Computed values

Crystal  Space group  Case  Method  Remark  Result
stannite CuZn2GaSe4  #121  self-trapped hole  DFT-r2SCAN  no self-trapped carrier was found  trapping energy 0.00 eV
Cu5Al4 intermetallic  #139  -  PET-OMat-S (machine-learned potential)  -  formation energy -0.16 eV/atom
InCrSbO6  #102  -  r2SCAN with spin–orbit coupling  -  spin magnetisation 0.23 T
Na3BaSr2As2P  #38  -  r2SCAN+rVV10  -  distance to the next valence band 0.18 eV
C26H30N8NiS4  #2  -  r2SCAN+rVV10  -  volume 10.2 Å³/atom
Mg3Zn3S4Te2  #156  -  DFT-HSE06  -  computed band gap 1.11 eV
Na4Np3PuS8 (sodium neptunium plutonium sulfide)  #166  -  DFT-r2SCAN  -  electron effective mass 5.50 m_e
CsErS2  R-3m  -  r2SCAN+rVV10  -  field gradient Vzz (Cs) -18.8 ×10²¹ V/m²; field gradient's asymmetry (Cs) 0.00; quadrupole coupling size (Cs) 1.56 MHz; highest NQR line (Cs) 0.335 MHz; field gradient Vzz (S) -0.33 ×10²¹ V/m²; field gradient's asymmetry (S) 0.00
CaAg2Zn3  P6/mmm  -  DFT-r2SCAN  -  volume 18.4 Å³/atom
CaGeN  P4/nmm  -  Boltzmann equation in r2SCAN  -  share of the lattice thermal conductivity that is tunnelling between modes at 300 K by the Boltzmann equation in r2SCAN 2.52 %; mean width of the phonons, as a share of their frequency, at 300 K by the Boltzmann equation in r2SCAN 1.73 %
Li2Si (lithium silicide)  #166  -  r2SCAN with spin–orbit coupling  The undoped crystal's own electrons and holes change the coefficient by 10 μV/K or more up to 10²¹ per cm³ at 300 K, up to 10²¹ at 600 K and up to 10²¹ at 900 K, and the second set's often at heavier doping and lower temperature too. Those values, of which some even have their sign reversed, hang on the overlap, and on giving electrons and holes the same relaxation time. r2SCAN can close a real gap. HSE06 gives these bands no gap  undoped conductivity over relaxation time (a, 300 K) 470 ×10¹⁸ per Ω m s; undoped conductivity over relaxation time (a, 600 K) 470 ×10¹⁸ per Ω m s; undoped conductivity over relaxation time (a, 900 K) 460 ×10¹⁸ per Ω m s; undoped conductivity over relaxation time (c, 300 K) 120 ×10¹⁸ per Ω m s; undoped conductivity over relaxation time (c, 600 K) 120 ×10¹⁸ per Ω m s; undoped conductivity over relaxation time (c, 900 K) 120 ×10¹⁸ per Ω m s
ordered Ta0.5Nb0.5C  #141  (101) surface, 4.0 Å film  optB88-vdW  -  density of states within about 0.2 eV of the Fermi level 0.359 states/eV per atom
polar orthorhombic HfO2  #29  Si_Hf-O_i pair  DFT-r2SCAN  -  metastable transition level above valence band (0/-1) 1.79 eV; metastable transition level above valence band (-1/-2) 1.07 eV; metastable transition level above valence band (-2/-3) 4.83 eV
ScInTe3 (scandium indium telluride)  #70  -  DFT-HSE06  -  computed least direct gap 0.55 eV; computed band gap with spin-orbit coupling 0.00 eV
MgHfRuRh intermetallic  #216  -  DFT-HSE06  -  computed band gap 0.00 eV
Hg2CdSe2S  Cmc21  (100) surface, ending in HgSe over CdS  r2SCAN+rVV10  -  outer atoms move out from slab middle (Hg) -0.54 Å; outer atoms move out from slab middle (Se) 0.19 Å
CaSiN2  I-42d  -  r2SCAN shifted to the HSE06 gap  -  refractive index at 589 nm (across c) 2.14; refractive index at 589 nm (along c) 2.12
HgIn2F2 (mercury indium fluoride)  #139  -  DFT-r2SCAN  -  states at Fermi level with spin-orbit coupling 0.08 per eV per atom
SrCaAg2Br6 (strontium calcium silver bromide)  #146  -  r2SCAN+rVV10  -  mean Bader charge (Ag) 0.52 e; mean Bader charge (Sr) 1.60 e; mean Bader charge (Ca) 1.57 e; mean Bader charge (Br) -0.70 e
Sc7Ru2Te2 (scandium ruthenium telluride)  #44  (010) surface  DFT-r2SCAN  -  work function 3.89 eV
CuInS2(101) with a K2PtS2(001) overlayer  -  -  r2SCAN+rVV10  -  work of separation 0.383 J/m²; shortest distance across 3.00 Å; interface dipole -2.77 eV
CaSeO4·2H2O  #15  -  r2SCAN+rVV10  without LO-TO splitting  highest zone-center phonon 3576 cm-1
Mg2HgSe3 (magnesium mercury selenide)  #9  F_Se, site 4a at 0.37 0.09 0.12  r2SCAN+rVV10 with HSE06 band edges  -  transition level above valence band (+1/-1) 1.53 eV; transition level below conduction band (+1/-1) 0.67 eV
Y2ScAlS6  R3  -  DFT-r2SCAN  -  elastic constant (C11) 132 GPa; elastic constant (C12) 73.5 GPa; elastic constant (C13) 52.2 GPa; elastic constant (C33) 101 GPa; elastic constant (C44) 35.0 GPa; elastic constant (C14) -0.4 GPa